Computed values

When Mg2Ga2Te2S3 [P-3m1] is calculated with DFT-HSE06, the total spin moment per formula unit is 0.00 μB.
When CeRh3 [Pm-3m, #221] is calculated with r2SCAN+rVV10, the total spin moment per formula unit is 0.00 μB.
When cesium tetrabromogallate [Pna21, #33] is calculated with DFT-r2SCAN, the total spin moment per formula unit is 0.00 μB.
When Y3CuAg [Cmcm, #63] is calculated with DFT-r2SCAN, the total spin moment per formula unit is 0.00 μB.
When Li3LaAs2 [P-3m1, #164] is calculated with DFT-HSE06, the total spin moment per formula unit is 0.00 μB.
When Y5In2O2 [Imma, #74] is calculated with DFT-r2SCAN, the total spin moment per formula unit is 0.00 μB.
When NaBaGaH6 [F-43m] is calculated with DFT-r2SCAN, the total spin moment per formula unit is 0.00 μB.
When K2Cu2ThS4 [C2/m] is calculated with DFT-r2SCAN, the total spin moment per formula unit is 0.00 μB.
When NiPd11Tl4H3 [P4mm, #99] is calculated with DFT-r2SCAN, the total spin moment per formula unit is 0.00 μB.
When ThCoAlH2 [P63/mmc, #194] is calculated with DFT-r2SCAN, the total spin moment per formula unit is 0.81 μB.
We ran DFT-r2SCAN on CeRhIn5 [P4/mmm, #123] (remark: in its own antiferromagnetic order) and found that its total spin moment per formula unit is 0.00 μB.
When Hg3I [P-62m] is calculated with r2SCAN+rVV10, the total spin moment per formula unit is 0.00 μB.
We ran DFT-r2SCAN on ZnAl2SiN4 [Cm, #8] and found that its total spin moment per formula unit is 0.00 μB.
When Bi2GeTe4 [R-3m, #166] is calculated with r2SCAN+rVV10, the total spin moment per formula unit is 0.00 μB.
We ran r2SCAN+rVV10 on Cu2UI8 [C2/m, #12] and found that its total spin moment per formula unit is 0.00 μB.
When Ruddlesden–Popper Cs3Pb2Br7 is calculated with r2SCAN+rVV10, the total spin moment per formula unit is 0.00 μB.
When MnWO4 [P2/c] is calculated with B3LYP (remark: in its own antiferromagnetic order), the total spin moment per formula unit is 0.00 μB.
When Mg4InSbTe4 [Cm, #8] is calculated with DFT-HSE06, the total spin moment per formula unit is 0.00 μB.
We ran PBEsol+SOC on Re2Sn2S7Se [P3m1] (remark: another spin order may be lower) and found that its total spin moment per formula unit is 1.69 μB.
We ran DFT-r2SCAN on CaLaFeVO6 [Pc, #7] (remark: the magnetic order is undecided) and found that its total spin moment per formula unit is 4.0 μB.
We ran LAK on γ-TiAl [P4/mmm] (remark: in its own antiferromagnetic order) and found that its total spin moment per formula unit is 0.00 μB.
We ran r2SCAN+U on TiV2O5 [C2/c] (remark: the magnetic order is undecided) and found that its total spin moment per formula unit is 4.0 μB.
We ran r2SCAN+rVV10 on lithium metagermanate [Cmc21, #36] and found that its total spin moment per formula unit is 0.00 μB.
We ran DFT-r2SCAN on LiMg2AlS4 [Pmn21] and found that its total spin moment per formula unit is 0.00 μB.